Simulation summary

[r²SCAN+U and HSE06] Mn13Al4Sb2Si2O28 (C2/m): static relative permittivity = 10.4
[M06-2X] K2LiAlH6 (Fm-3m), at 1.5 GPa: computed energy band gap = 6.04 eV
[r²SCAN] Bi2GeTi8 (C2/m, No. 12): D(EF) = 0.65 per eV per atom
[r²SCAN] CCr2LaSi2 (P4/mmm, No. 123): principal component of the electric field gradient at the lanthanum site = -7.32 ×10²¹ V/m², quadrupole asymmetry parameter for lanthanum = 0.00, absolute value of the nuclear quadrupole coupling constant of lanthanum = 36.4 MHz, highest La NQR frequency = 7.81 MHz, principal component of the electric field gradient at the chromium site = -4.27 ×10²¹ V/m², quadrupole asymmetry parameter for chromium = 0.08
[r²SCAN] CaCu3Pt2 (P6/mmm, No. 191): number of 5d electrons per platinum atom in filled states = 9.3, centroid of the occupied Pt 5d PDOS (EF = 0) = -2.88 eV, number of 3d electrons per copper atom in filled states = 9.8, centroid of the occupied Cu 3d PDOS (EF = 0) = -2.64 eV
[r²SCAN+rVV10] AuRb2S4Ta (Fddd, No. 70): absolute value of the nuclear quadrupole coupling constant of tantalum = 388 MHz, highest Ta NQR frequency = 77.8 MHz, principal component of the electric field gradient at the sulfur site = 7.81 ×10²¹ V/m², quadrupole asymmetry parameter for sulfur = 0.36, absolute value of the nuclear quadrupole coupling constant of sulfur = 13.1 MHz, highest S NQR frequency = 6.69 MHz
[r²SCAN with HSE06 band edges] Mo3Si on CdS(0001) (remark: this method failed a lab check: a barrier's change between two contacts on one III–V crystal; this method failed a lab check: a barrier's change between two nitrides or other such compounds on Si or Ge): electron injection barrier = -0.20 eV, hole injection barrier = 2.36 eV
[r²SCAN] Pd2SrZn3 (P6/mmm, No. 191): energy width ΔE of the hyperbolic window = 0.00 eV, ⟨ε2^inter⟩ (800–2500 nm) = 25